Simulation summary

Within r²SCAN + SOC, body-centered cubic Ag$_3$PO$_4$ (remark: The undoped crystal's own electrons and holes change the coefficient by 10 μV/K or more up to 10¹⁸ per cm³ at 600 K and up to 10²⁰ at 900 K, and the second set's often at heavier doping and lower temperature too. Those values, of which some even have their sign reversed, hang on the gap, and on giving electrons and holes the same relaxation time. r2SCAN usually makes a gap too narrow. HSE06 gives these bands a gap of 1.76 eV) is found to have a ratio of electrical conductivity to relaxation time at 300 K without doping of 3.7e-05 ×10¹⁸ per Ω m s, a ratio of electrical conductivity to relaxation time at 600 K without doping of 0.030 ×10¹⁸ per Ω m s and a ratio of electrical conductivity to relaxation time at 900 K without doping of 0.36 ×10¹⁸ per Ω m s.
Within HSE06, tetragonal dysprosium iridium silicide (DyIrSi$_3$) (I4mm, no. 107) is found to have an intrinsic a-axis conductivity normalised by the relaxation time τ at 300 K of 410 ×10¹⁸ per Ω m s, an intrinsic a-axis conductivity normalised by the relaxation time τ at 600 K of 410 ×10¹⁸ per Ω m s, an intrinsic a-axis conductivity normalised by the relaxation time τ at 900 K of 410 ×10¹⁸ per Ω m s, a σ$_{cc}$/τ at zero doping and T = 300 K of 400 ×10¹⁸ per Ω m s, a σ$_{cc}$/τ at zero doping and T = 600 K of 400 ×10¹⁸ per Ω m s and a σ$_{cc}$/τ at zero doping and T = 900 K of 400 ×10¹⁸ per Ω m s.
orthorhombic barium gold phosphide (BaAu$_2$P$_4$) (Fddd, no. 70) was studied in HSE06 + SOC, where its ratio of electrical conductivity to relaxation time at 600 K without doping equals 0.011 ×10¹⁸ per Ω m s and its ratio of electrical conductivity to relaxation time at 900 K without doping equals 0.21 ×10¹⁸ per Ω m s.
monoclinic bismuth sulfide (BiS$_2$) (P2$_1$, no. 4) was studied in r²SCAN + SOC (remark: The undoped crystal's own electrons and holes change the coefficient by 10 μV/K or more up to 10¹⁸ per cm³ at 600 K and up to 10¹⁹ at 900 K, and the second set's often at heavier doping and lower temperature too. Those values, of which some even have their sign reversed, hang on the gap, and on giving electrons and holes the same relaxation time. r2SCAN usually makes a gap too narrow. HSE06 gives these bands a gap of 0.96 eV), where its intrinsic σ/τ along the most conductive axis at 600 K equals 0.010 ×10¹⁸ per Ω m s, its intrinsic σ/τ along the most conductive axis at 900 K equals 0.19 ×10¹⁸ per Ω m s, its undoped electrical conductivity over relaxation time along the second principal axis at 600 K equals 0.0096 ×10¹⁸ per Ω m s, its undoped electrical conductivity over relaxation time along the second principal axis at 900 K equals 0.17 ×10¹⁸ per Ω m s, its σ$_3$/τ (undoped, 600 K) equals 0.0049 ×10¹⁸ per Ω m s and its σ$_3$/τ (undoped, 900 K) equals 0.079 ×10¹⁸ per Ω m s.
orthorhombic ScSbTe$_3$ (Pnma, no. 62) was studied in r²SCAN + SOC (remark: The undoped crystal's own electrons and holes change the coefficient by 10 μV/K or more up to 10¹⁸ per cm³ at 600 K and up to 10¹⁹ at 900 K, and the second set's often at heavier doping and lower temperature too. Those values hang on the gap, and on giving electrons and holes the same relaxation time. r2SCAN usually makes a gap too narrow. HSE06 gives these bands a gap of 0.95 eV), where its ratio of electrical conductivity to relaxation time at 600 K without doping equals 0.0069 ×10¹⁸ per Ω m s and its ratio of electrical conductivity to relaxation time at 900 K without doping equals 0.11 ×10¹⁸ per Ω m s.
inverse spinel Zn2SnO4 (Imma) was studied in r²SCAN + SOC, where its ratio of electrical conductivity to relaxation time at 900 K without doping equals 0.00070 ×10¹⁸ per Ω m s.
orthorhombic intermetallic CaIrIn$_4$ (Pmma, no. 51) was studied in HSE06 + SOC, where its σ$_{cc}$/τ at zero doping and T = 300 K equals 210 ×10¹⁸ per Ω m s, its σ$_{cc}$/τ at zero doping and T = 600 K equals 210 ×10¹⁸ per Ω m s and its σ$_{cc}$/τ at zero doping and T = 900 K equals 200 ×10¹⁸ per Ω m s.
Within r²SCAN + SOC, ZrSeS (P3m1) (remark: The undoped crystal's own electrons and holes change the coefficient by 10 μV/K or more up to 10¹⁹ per cm³ at 900 K, and the second set's often at heavier doping and lower temperature too. Those values hang on the gap, and on giving electrons and holes the same relaxation time. r2SCAN usually makes a gap too narrow. HSE06 gives these bands a gap of 1.19 eV) is found to have an intrinsic a-axis conductivity normalised by the relaxation time τ at 600 K of 0.0050 ×10¹⁸ per Ω m s, an intrinsic a-axis conductivity normalised by the relaxation time τ at 900 K of 0.14 ×10¹⁸ per Ω m s, a σ$_{cc}$/τ at zero doping and T = 600 K of 0.0022 ×10¹⁸ per Ω m s and a σ$_{cc}$/τ at zero doping and T = 900 K of 0.059 ×10¹⁸ per Ω m s.
Within r²SCAN + SOC, tetragonal CuPS$_3$ (P4$_2$/mnm, no. 136) (remark: The undoped crystal's own electrons and holes change the coefficient by 10 μV/K or more up to 10¹⁸ per cm³ at 900 K, and the second set's often at heavier doping and lower temperature too. Those values hang on the gap, and on giving electrons and holes the same relaxation time. r2SCAN usually makes a gap too narrow) is found to have an intrinsic a-axis conductivity normalised by the relaxation time τ at 900 K of 0.0027 ×10¹⁸ per Ω m s and a σ$_{cc}$/τ at zero doping and T = 900 K of 0.00075 ×10¹⁸ per Ω m s.
monoclinic tin telluride (Sn$_2$Te$_5$) (C2/m, no. 12) was studied in HSE06 + SOC, where its intrinsic σ/τ along the most conductive axis at 300 K equals 0.0050 ×10¹⁸ per Ω m s, its intrinsic σ/τ along the most conductive axis at 600 K equals 0.29 ×10¹⁸ per Ω m s, its intrinsic σ/τ along the most conductive axis at 900 K equals 1.5 ×10¹⁸ per Ω m s, its undoped electrical conductivity over relaxation time along the second principal axis at 300 K equals 0.00098 ×10¹⁸ per Ω m s, its undoped electrical conductivity over relaxation time along the second principal axis at 600 K equals 0.059 ×10¹⁸ per Ω m s and its undoped electrical conductivity over relaxation time along the second principal axis at 900 K equals 0.32 ×10¹⁸ per Ω m s.
Within r²SCAN + SOC, monoclinic hafnium zirconium palladium arsenide (HfZr$_2$Pd$_4$As$_4$) (Pm, no. 6) (remark: The undoped crystal's own electrons and holes change the coefficient by 10 μV/K or more up to 10²⁰ per cm³ at 300 K, up to 10²¹ at 600 K and up to 10²¹ at 900 K, and the second set's often at heavier doping and lower temperature too. Those values, of which some even have their sign reversed, hang on the overlap, and on giving electrons and holes the same relaxation time. r2SCAN can close a real gap. HSE06 gives these bands no gap) is found to have an intrinsic σ/τ along the most conductive axis at 300 K of 24 ×10¹⁸ per Ω m s, an intrinsic σ/τ along the most conductive axis at 600 K of 26 ×10¹⁸ per Ω m s, an intrinsic σ/τ along the most conductive axis at 900 K of 30 ×10¹⁸ per Ω m s, an undoped electrical conductivity over relaxation time along the second principal axis at 300 K of 21 ×10¹⁸ per Ω m s, an undoped electrical conductivity over relaxation time along the second principal axis at 600 K of 23 ×10¹⁸ per Ω m s and an undoped electrical conductivity over relaxation time along the second principal axis at 900 K of 26 ×10¹⁸ per Ω m s.
CaAs (P-62m) was studied in HSE06 + SOC, where its ratio of electrical conductivity to relaxation time at 300 K without doping equals 0.011 ×10¹⁸ per Ω m s, its ratio of electrical conductivity to relaxation time at 600 K without doping equals 0.43 ×10¹⁸ per Ω m s and its ratio of electrical conductivity to relaxation time at 900 K without doping equals 2.0 ×10¹⁸ per Ω m s.